Calculated properties

Compound	Symmetry	System	Theory	Result	observed
Ag4Mg4Ba	I4/m	-	r2SCAN meta-GGA	ΔE_hull 80 meV/atom; atomization energy per atom 2.40 eV per atom; D(E_F) 0.43 per eV per atom; bare Sommerfeld coefficient 9.27 mJ/(mol K²); mass density 4.91 g/cc	-
RuCa2H6	Fm-3m	-	r2SCAN, harmonic, at constant volume	C_V(298 K) from r2SCAN harmonic phonons 108.0 J/(mol K)	-
Co2CsS2	I4/mmm	(1 0 0) surface plane, thickness t = 5.6 Å	PBEsol+DMFT	Sommerfeld constant 15.210 mJ/(mol K²)	-
Bi6SnLa2	C2/m	-	r2SCAN+rVV10	ΔE_hull 81 meV/atom; atomization energy per atom 3.53 eV per atom; D(E_F) 0.48 per eV per atom; bare Sommerfeld coefficient 10.08 mJ/(mol K²); mass density 9.54 g/cc; formation energy with SOC -0.523 eV per atom	-
ZnCo2Ti3	P4/mmm	-	r2SCAN meta-GGA	ΔE_hull 26 meV/atom; atomization energy per atom 4.50 eV per atom; D(E_F) 0.49 per eV per atom; bare Sommerfeld coefficient 6.84 mJ/(mol K²); mass density 6.46 g/cc	-
monoclinic V2O3	-	-	r2SCAN+U	heat capacity C_v at 50 K 5.0 J/(mol K); heat capacity C_v at 100 K 26.5 J/(mol K); heat capacity C_v at 200 K 69.0 J/(mol K); heat capacity C_v at 298 K 92.5 J/(mol K); heat capacity C_v at 600 K 115.0 J/(mol K); heat capacity C_v at 1000 K 121.0 J/(mol K)	V2O3 (corundum structure, R-3c): heat capacity = 103.9 J/(mol K) (300 K)
Mo2Ca3O7	Cc	-	r2SCAN+U	phonon entropy S_ph(50 K) 10 J/(mol K); phonon entropy S_ph(100 K) 49 J/(mol K); phonon entropy S_ph(200 K) 149 J/(mol K); phonon entropy S_ph(298 K) 235 J/(mol K); phonon entropy S_ph(600 K) 419 J/(mol K); phonon entropy S_ph(1000 K) 565 J/(mol K)	-
C10H6CaN4O4	I4_1/amd	-	r2SCAN+rVV10	phonon entropy S_ph(50 K) 35 J/(mol K); phonon entropy S_ph(100 K) 100 J/(mol K); phonon entropy S_ph(200 K) 210 J/(mol K); phonon entropy S_ph(298 K) 302 J/(mol K); phonon entropy S_ph(600 K) 542 J/(mol K); phonon entropy S_ph(1000 K) 782 J/(mol K)	-